First-principles data

- triclinic C18H32CuN2O8P2 [P-1]: r2SCAN+rVV10 average net Bader charge per N atom -1.31 e, average net Bader charge per H atom 0.15 e, average net Bader charge per Cu atom 1.25 e, average net Bader charge per C atom 0.05 e, average net Bader charge per P atom 3.60 e, average net Bader charge per O atom -1.44 e